[PBEsol+DMFT at 600 K with a fixed double counting] ordered FeGe0.75Si0.25 (R3), double counting: fixed, bands: pbesol, kelvin: 600: magnetic-ion character at the poorer band edge in DMFT, set to 0 if gapless or if a wide band determines the gap = 0.00 %
[r2SCAN] TiSi2/Ga2AsP(110) Schottky junction: areal energy density of the interface = 1.10 J m⁻²
[r2SCAN + spin-orbit coupling] zinc-blende AlP (F-43m), holes: largest ratio of power factor to scattering time at room temperature = 22 ×10¹⁰ W/(m K² s), largest ratio of power factor to scattering time at 600 K = 59 ×10¹⁰ W/(m K² s), largest ratio of power factor to scattering time at 900 K = 100 ×10¹⁰ W/(m K² s)
[r2SCAN + spin-orbit coupling] PtGeS (Pca21) (remark: The undoped crystal's own electrons and holes change the coefficient by 10 μV/K or more up to 10¹⁸ per cm³ at 900 K, and the second set's often at heavier doping and lower temperature too. Those values hang on the gap, and on giving electrons and holes the same relaxation time. r2SCAN usually makes a gap too narrow. HSE06 gives these bands a gap of 1.39 eV): intrinsic conductivity normalised by the relaxation time τ at 600 K = 0.00036 ×10¹⁸ per Ω m s, intrinsic conductivity normalised by the relaxation time τ at 900 K = 0.021 ×10¹⁸ per Ω m s
[r2SCAN+rVV10] CsSmGeS4 (P212121): average Bader volume of Cs = 38.5 Å³, average Bader volume of Sm = 17.9 Å³, average Bader volume of Ge = 12.1 Å³, average Bader volume of S = 31.2 Å³
[r2SCAN] LaCuMg2Se4 (Cmcm): shortest Cu–Se distance = 2.40 angstrom, shortest Mg–Se distance = 2.68 angstrom, shortest La–Se distance = 3.01 angstrom
[PBEsol] AgTlTe2 (I-42d): C44 = 17.70 GPa, isotropic Poisson ratio (VRH) = 0.362, polycrystalline longitudinal sound velocity = 2.883 km s⁻¹, transverse wave speed c_T in a polycrystalline solid = 1.342 km s⁻¹, Debye characteristic temperature from elastic data = 138.7 K
[r2SCAN] In5Ga4Sn (Cm): DOS at E_F with SOC = 0.39 per eV per atom
[r2SCAN+rVV10] BaSnF6(11-20) (R-3)/Bi2Se3(0001) (R-3m): work of separation W_sep = 0.20 J m⁻², shortest film–substrate distance = 2.96 angstrom, interface dipole Δ = -0.01 eV
[r2SCAN] (100) TiNiCuIn surface (F-43m), terminated by TiIn over NiCu: workfunction = 4.22 eV
[r2SCAN] YFeGe (Cmcm): mean atomic volume = 19.2 Å³ per atom
[r2SCAN+U] KCoCl3 (P63/mmc): average Bader volume of K = 23.0 Å³, average Bader volume of Co = 10.3 Å³, average Bader volume of Cl = 30.0 Å³